Cd2Be3S3Se2 [Imm2] / evGW0@PBEsol / calculated energy band gap: 2.91 eV